1. InGaSSe [No. 160], free-standing 2D crystal, 3 layers: PBE+D3(BJ) cleavage energy 0.30 J/m²
2. HfZrSeS5 [No. 6], free-standing 2D crystal, 2 layers: SevenNet-l3i5+D3(BJ) (machine-learned potential) cleavage energy 0.35 J/m²
3. SnGeSe2 [No. 26], free-standing 2D crystal, 1 layer: rev-vdW-DF2 cleavage energy 0.51 J/m²
4. BiSbTe3 [No. 160], free-standing 2D crystal, 2 layers: PET-MAD-S 1.6+D3(BJ) (machine-learned potential) cleavage energy 0.35 J/m²
5. 1T-titanium(IV) selenide, free-standing 2D crystal, 3 layers: PBE+D2 cleavage energy 0.33 J/m²
6. beta-hafnium nitride iodide, free-standing 2D crystal, 1 layer: PET-OMat-S+D3(BJ) (machine-learned potential) cleavage energy 0.38 J/m²
7. Cu2SeTe [Pmm2], sheet, 1 layer: PBE+D3(BJ) cleavage energy 0.60 J/m²
8. 4H-cadmium diiodide, free-standing 2D crystal, 2 layers: LDA cleavage energy 0.12 J/m²
9. InGaS2 [No. 164], free-standing 2D crystal, 3 layers: PET-OMAD-S+D3(BJ) (machine-learned potential) cleavage energy 0.46 J/m²
10. ScGaS3 [P3m1], sheet, 3 layers: LDA cleavage energy 0.50 J/m²
11. InGaSeTe [No. 8], free-standing 2D crystal, 2 layers: LDA cleavage energy 0.19 J/m²
12. ZrSnTe4 [P2/m], sheet, 1 layer: PBE+D3(BJ) cleavage energy 0.45 J/m²
13. LaYTe6 [No. 38], free-standing 2D crystal, 2 layers: LDA (remark: doubtful) cleavage energy 0.13 J/m²
14. boron monoarsenide [No. 194], free-standing 2D crystal, 4 layers: rev-vdW-DF2 (remark: doubtful) cleavage energy 0.37 J/m²
15. tetradymite-type Sb2SeTe2, free-standing 2D crystal, 2 layers: LDA cleavage energy 0.31 J/m²
16. diphosphorus trisulfide [No. 2], free-standing 2D crystal, 1 layer: PBE+D3(BJ) cleavage energy 0.29 J/m²